Simulation summary

Q: What does r2SCAN+rVV10 give for BaSrCuScO3Te in P4/nmm, No. 129?
A: The magnetic moment is 0.00 μB/formula unit.

Task: estimate the DFT (PBEsol) result for Gd2AgZn in P4/mmm, No. 123 (remark: another spin order may be lower).
Answer: net magnetic moment 14.62 μB per formula unit

Q: What does DFT (r2SCAN) give for Cs2RaZn3F12 in R-3m, No. 166?
A: The total magnetic moment per formula unit is 2.00 μB.

Task: estimate the DFT (r2SCAN) result for Tl2UTe3O12 in R-3m.
Answer: total magnetic moment 0.00 μB per formula unit

Task: estimate the DFT (r2SCAN) result for CoRhGa2 in Fm-3m, No. 225.
Answer: total spin moment 0.00 μB/formula unit

Q: What does r2SCAN+rVV10 give for TlGaF4 in Cmcm, No. 63?
A: The magnetic moment is 0.00 μB/formula unit.

Task: estimate the r2SCAN+rVV10 result for Mg2CdTeS2 in Cmc21, No. 36.
Answer: total magnetic moment 0.00 μB per formula unit

Q: What does DFT (r2SCAN) give for Ru13Ir3 in P4/mmm (remark: another spin order may be lower)?
A: The magnetic moment is 13.30 μB per formula unit.

Task: estimate the r2SCAN+rVV10 result for NaCuCrTe3 in P21/m, No. 11.
Answer: magnetic moment per formula unit 2.71 μB

Q: What does DFT (r2SCAN) give for NH4Cd2ClF4 in Pmmn, No. 59?
A: The magnetic moment is 0.00 μB/formula unit.

Q: What does r2SCAN+rVV10 give for Te2At in P4/nmm, No. 129?
A: The total spin moment is 0.00 μB/formula unit.

Q: What does DFT (r2SCAN) give for Y2BiO2 in Cmce, No. 64?
A: The magnetic moment per formula unit is 0.00 μB.

Q: What does DFT (r2SCAN) give for Co2Pd4P in P4/mmm, No. 123?
A: The magnetic moment per formula unit is 0.00 μB.

Task: estimate the DFT (r2SCAN) result for Sr4Mn2Fe2O9 in I4mm, No. 107.
Answer: total spin moment 6.00 μB per formula unit

Q: What does hybrid DFT (HSE06) give for Ba2UMnO6 in Fm-3m, No. 225?
A: The net moment is 5.0 μB/formula unit.

Task: estimate the DFT (r2SCAN) result for Ag6BiF12 in P-1.
Answer: magnetic moment per formula unit 0.00 μB

Q: What does DFT (PBE) give for Sr2HoBiO6 in P21/c, No. 14 (remark: 4f moments left out)?
A: The magnetic moment per formula unit is 0.00 μB.

Q: What does DFT (r2SCAN) give for Tb6Mg23 in Fm-3m (remark: 4f moments left out)?
A: The total spin moment per formula unit is 0.00 μB.

Task: estimate the r2SCAN+U result for Sr7Cu16ZnO24 in Pmm2, No. 25.
Answer: net moment 0.00 μB per formula unit

Task: estimate the DFT (r2SCAN) result for CeRuGa2 in Cmcm, No. 63.
Answer: net magnetic moment 0.00 μB per formula unit

Q: What does MS1 give for NaAc2RuSe6 in Fm-3m, No. 225 (remark: not the ground state)?
A: The net moment is 2.85 μB per formula unit.

Q: What does HSE06+D3 give for Tl4As2S5 in Cm, No. 8?
A: The total spin moment is 0.00 μB/formula unit.

Task: estimate the DFT (r2SCAN) result for Ag3SbS4 in R3c.
Answer: net magnetic moment per formula unit 0.00 μB

Task: estimate the DFT (r2SCAN) result for Ag2HgO2 in P41212, No. 92.
Answer: total spin moment 0.00 μB per formula unit